First-principles data

ordered Si0.5Ge0.25Sn0.25 [Fmm2], +1.5% uniaxial strain along [001] / optB88-vdW / average volume per atom 26.4 Å3/atom
BiIn2Pd8 [C2/m] / r2SCAN meta-GGA / ⟨ε2^inter⟩ (800–2500 nm) 32
YTl2RbCl6 [R3] / r2SCAN+rVV10 / calculated electronic band gap 4.65 eV
GaHg2CuS4 [I-42m] / BLYP / average volume per atom 24.5 Å3/atom
VNa2PN4 [I-4] / r2SCAN meta-GGA / nearest-neighbour bond length d(P–N) 1.64 Å / nearest-neighbour bond length d(V–N) 1.79 Å / nearest-neighbour bond length d(Na–N) 2.45 Å
Sr3P4(110) [Fdd2] deposited on Ag2ZnSnS4(110) [I-42m] / r2SCAN+rVV10 with HSE06 band edges / VBO (Sr3P4 − Ag2ZnSnS4) 0.61 eV / CBO (Sr3P4 − Ag2ZnSnS4) 0.79 eV
NaK2H2F [Cm], +2.4% biaxial strain in the (001) plane / DFT (PBEsol) / wavenumber of the lowest-lying optical phonon at the Brillouin zone centre (negative if imaginary) -136.2 cm^-1 / orientationally averaged electronic relative permittivity εr,∞ 2.622 / long-wavelength refractive index n∞ averaged over polarisation directions 1.619
Pt2SeS [Fmmm], -1.5% uniaxial strain along [100] / DFT (PBEsol) / calculated direct band gap 0.192 eV
diamond-cubic Ge [Fd-3m], substitutional Ti impurity, in the growth that favours it most / r2SCAN with HSE06 band edges (remark: further charges may be stable) / formation energy at the VBM for charge state +2 3.61 eV / formation energy at the VBM for charge state +1 3.41 eV / formation energy at the VBM for charge state -1 3.63 eV / formation energy at the VBM for charge state -2 4.50 eV / formation energy at the VBM for charge state -3 5.70 eV
Cu3ScGe2 [C2/m] / r2SCAN meta-GGA / Drude plasma frequency 4.12 eV / r.m.s. Fermi speed 5.88 ×10⁵ m/s / ρ0λ product 18.0 ×10⁻¹⁶ Ω m² / smallest intraband plasma frequency 2.84 eV / ħω_p (max) 5.01 eV / resistivity–mean free path product along the best axis 12.7 ×10⁻¹⁶ Ω m²
monticellite (MgCaSiO4) / r2SCAN meta-GGA / average self-force constant of Ca 152 N/m / average self-force constant of Mg 163 N/m / average self-force constant of Si 746 N/m / average self-force constant of O 280 N/m
ordered Sr1.5Ca0.5NI [Cm] / r2SCAN+rVV10 / convex hull distance ΔE_hull 10 meV per atom / cohesive energy of the solid 3.93 eV per atom / ρ_calc 4.75 g/cm^3 / energy of formation including the spin-orbit interaction -1.351 eV per atom
film of ZrO2(100) [P42/nmc] on BiGaO3(001) [Pcca], fit 3 / r2SCAN+rVV10 / work of separation (WoS) 1.14 J m⁻² / shortest distance across the interface 2.08 Å / interfacial dipole energy -0.0704 eV
NiB12H12 [C2/c] / r2SCAN+rVV10 / mean Bader atomic volume of nickel 10.7 Å³ / mean Bader atomic volume of boron 6.8 Å³ / mean Bader atomic volume of hydrogen 10.6 Å³
RbF(100) [Fm-3m] deposited on MgO(100) [Fm-3m] / r2SCAN+rVV10 with HSE06 band edges / VBO (RbF − MgO) -2.02 eV / CBO (RbF − MgO) -0.975 eV
Ag3Pr2CsTe5 [Cmcm] / r2SCAN+rVV10 / cV(298 K) 0.196 J g⁻¹ K⁻¹
YO4N [Pcca] / r2SCAN+rVV10 and r2SCAN / Frohlich constant for electrons 10.9 / mean polar LO phonon energy 57 meV
Sn2Pd5Rh [Pbam] / r2SCAN meta-GGA / ⟨ε2^inter⟩ (800–2500 nm) 43
Ru3HfTaTi [P3m1], on the lattice of TiTaNbRu3 / DFT (PBEsol) / room-temperature resistivity 19.4 micro-ohm cm
KSeO2F [P21/m], negative charge carriers (e⁻) / r2SCAN + SOC / Seebeck coefficient at 900 K and a carrier concentration of 1e+18 cm⁻³ -780 μV/K / Seebeck coefficient at 900 K and a carrier concentration of 1e+19 cm⁻³ -581 μV/K / Seebeck coefficient at 900 K and a carrier concentration of 1e+20 cm⁻³ -383 μV/K / Seebeck coefficient at 900 K and a carrier concentration of 1e+21 cm⁻³ -188 μV/K
Fe2TiGa [Fm-3m] / r2SCAN meta-GGA (remark: In frozen waves, with the same functional and other k-points, the mode nearest to the one at 117 cm⁻¹ lies at 128, so that frequency is doubtful) / slope of ω(P) for the highest-energy phonon 2.8 cm-1/GPa / mode Grüneisen parameter of the highest-frequency phonon 1.19 / γ_min for phonon modes with ω ≥ 50 cm-1 1.19 / elastic bulk modulus 119 GPa
In2Al5As4P3 [R3m] / HSE06 hybrid DFT / calculated direct band gap 1.805 eV / orientationally averaged effective hole mass (harmonic average) 0.306 mₑ
CuRhSc2 [Pmma] / r2SCAN meta-GGA / Rh-site Vzz -0.49 ×10²¹ V/m² / Rh-site field-gradient asymmetry parameter 0.05 / Cu-site Vzz 0.44 ×10²¹ V/m² / Cu-site field-gradient asymmetry parameter 0.32 / magnitude of the Cu quadrupole coupling constant 2.32 MHz / highest pure quadrupole resonance frequency of copper 1.18 MHz
NbMoTe4 [P-6m2] / r2SCAN+rVV10 / ρ_calc 7.321 g/cm^3 / mean nearest-neighbor separation 2.761 Å / unit-cell parameter a 3.615 Å / cell parameter along the c axis 14.01 Å / average nearest-neighbor distance at the 6-coordinate Nb site 2.787 Å